Within r2SCAN, CoMn3N4 (I-42m) is found to have a rigidity modulus of 43.3 GPa, a Young's modulus E of 119 GPa, a negative ratio of transverse to axial strain of 0.38, a ρ_calc of 5.33 g/cc, a hydrostatic bulk modulus of 161 GPa and an A_U of 0.79.